Calculated properties

r²SCAN+rVV10 run on melt-quenched amorphous As–Te–Se (40 at.% As, 50 at.% Te and 10 at.% Se) (remark: a learned potential made the glass) finished: harmonic phonon specific heat at 500 K = 0.242 J/g·K, harmonic phonon specific heat at 600 K = 0.243 J/g·K
r²SCAN run on a-Co0.58W0.09Ta0.05B0.28 (remark: a learned potential made the glass) finished: harmonic phonon specific heat at 100 K = 0.166 J/g·K, harmonic phonon specific heat at 150 K = 0.236 J/g·K, harmonic phonon specific heat at 200 K = 0.281 J/g·K, harmonic phonon specific heat at 250 K = 0.311 J/g·K, harmonic phonon specific heat at 300 K = 0.331 J/g·K, harmonic phonon specific heat at 400 K = 0.356 J/g·K
r²SCAN+rVV10 run on melt-quenched amorphous Si0.16Te0.84 (remark: a learned potential made the glass) finished: harmonic phonon specific heat at 100 K = 0.170 J/g·K, harmonic phonon specific heat at 150 K = 0.192 J/g·K, harmonic phonon specific heat at 200 K = 0.203 J/g·K, harmonic phonon specific heat at 250 K = 0.209 J/g·K, harmonic phonon specific heat at 300 K = 0.213 J/g·K, harmonic phonon specific heat at 400 K = 0.217 J/g·K
r²SCAN+rVV10 run on melt-quenched amorphous Si0.73B0.27O1.865 (remark: a learned potential made the glass; the cells have voids) finished: harmonic phonon specific heat at 100 K = 0.278 J/g·K, harmonic phonon specific heat at 150 K = 0.427 J/g·K, harmonic phonon specific heat at 200 K = 0.555 J/g·K, harmonic phonon specific heat at 250 K = 0.666 J/g·K, harmonic phonon specific heat at 300 K = 0.762 J/g·K, harmonic phonon specific heat at 400 K = 0.912 J/g·K
r²SCAN+rVV10 run on melt-quenched amorphous SiMgBOxNy (Si:Mg:B = 69:23:8, O:N = 95:5) (remark: a learned potential made the glass) finished: harmonic phonon specific heat at 100 K = 0.272 J/g·K, harmonic phonon specific heat at 150 K = 0.433 J/g·K, harmonic phonon specific heat at 200 K = 0.568 J/g·K, harmonic phonon specific heat at 250 K = 0.681 J/g·K, harmonic phonon specific heat at 300 K = 0.774 J/g·K, harmonic phonon specific heat at 400 K = 0.914 J/g·K
r²SCAN+rVV10 run on melt-quenched amorphous Ta0.6Nb0.4O2.5 (remark: a learned potential made the glass) finished: harmonic phonon specific heat at 500 K = 0.413 J/g·K, harmonic phonon specific heat at 600 K = 0.428 J/g·K
r²SCAN+rVV10 run on melt-quenched amorphous Sn0.65In0.35O1.82 (remark: a learned potential made the glass) finished: harmonic phonon specific heat at 100 K = 0.157 J/g·K, harmonic phonon specific heat at 150 K = 0.233 J/g·K, harmonic phonon specific heat at 200 K = 0.292 J/g·K, harmonic phonon specific heat at 250 K = 0.336 J/g·K, harmonic phonon specific heat at 300 K = 0.368 J/g·K, harmonic phonon specific heat at 400 K = 0.409 J/g·K
r²SCAN+rVV10 run on melt-quenched amorphous In0.12Si0.35Te0.53 (remark: a learned potential made the glass) finished: harmonic phonon specific heat at 100 K = 0.178 J/g·K, harmonic phonon specific heat at 150 K = 0.211 J/g·K, harmonic phonon specific heat at 200 K = 0.231 J/g·K, harmonic phonon specific heat at 250 K = 0.244 J/g·K, harmonic phonon specific heat at 300 K = 0.251 J/g·K, harmonic phonon specific heat at 400 K = 0.260 J/g·K